First-principles data

[r2SCAN+rVV10] In3GaAs4 [P-43m, cubic]: cell volume V = 229.7 Å³, number of formula units Z = 1, volume per atom = 28.71 Å³
[PET-OMat-S (machine-learned potential)] HfTi2Si3 [Cmmm, orthorhombic]: cell volume = 189.3 Å³, number of formula units Z = 2
[r²SCAN] Ga5NP2As2 [R3m, rhombohedral]: volume of the unit cell (hexagonal axes, 30 atoms) = 581.9 Å³, volume per atom = 19.40 Å³
[r²SCAN] NaCuMnSe2 [Cm, monoclinic]: volume of the unit cell (10 atoms) = 207.2 Å³
[r2SCAN+D3(BJ)] Zr2PSe2 [C2/m, monoclinic]: volume of the conventional unit cell (Z = 2) = 222.4 Å³
[PBEsol] Pd3Cu2In [Cmmm, orthorhombic]: volume of the conventional unit cell (Z = 4) = 342.6 Å³
[PBEsol+D3] CsNaCdTe2 [I-4m2, tetragonal]: unit cell volume = 342.7 Å³, number of formula units Z = 2
[LDA] InAuO [Cmme]: volume of the unit cell = 226.5 Å³, number of formula units Z = 4, volume per atom = 18.88 Å³
[r2SCAN+rVV10] BaAg3Al2 [Cmcm, orthorhombic]: cell volume (Z = 4) = 528.5 Å³
[HSE06] Ni2CuAl3 [P2/m, monoclinic]: volume of the conventional unit cell (6 atoms) = 73.14 Å³
[r2SCAN0] Ti2SnC MAX phase [P63/mmc, hexagonal]: unit cell volume (8 atoms) = 116.7 Å³, volume per atom = 14.59 Å³
[r2SCAN+U] Cd4Zn7CoMo12O48 [C2, monoclinic]: cell volume = 5337 Å³, number of atoms in the cell = 144, volume per atom = 37.06 Å³